| Formula | Symmetry | Functional | Result |
|---|---|---|---|
| CoIr3 | Imm2 | r2SCAN | sizes of spin moments (with spin-orbit coupling, Co) 2.22 μB; sizes of spin moments (with spin-orbit coupling, Ir) 0.33 μB; net spin moment (with spin-orbit coupling) 3.06 μB per formula unit |
| PtNi | P2/m, No. 10 | r2SCAN | sizes of spin moments (with spin-orbit coupling, Pt) 0.15 μB |